First-principles data

| Compound | Symmetry | Case | Theory | Calculated band gap Eg [eV] |
|---|---|---|---|---|
| Ba2BeN2 | I4/mmm | -0.75% uniaxial strain along [100] | GW (G0W0@PBE) | 1.55 |